Calculated properties

We ran r²SCAN+rVV10 on KCaBiBr6 (space group P-31c) and found that its m_h* (ab plane) is 11 mₑ and its hole effective mass along c is 13 mₑ.